First-principles data

crystal & expt. & functional & result \\
\hline
CsCl-type CsI & shear modulus = 7.24 GPa (CsCl type, 298 K, Hill average of measured single-crystal constants, ultrasonic pulse) & DFT (r2SCAN) & orientation-averaged shear modulus G 7.46 GPa \\
P21/c Ca3WO6(10-1) on Fd-3m Ge(110), fit 2 & - & r2SCAN+rVV10 & interfacial work of separation 1.29 J/m2; closest atomic contact across the interface 1.88 Å; interfacial dipole energy -1.44 eV \\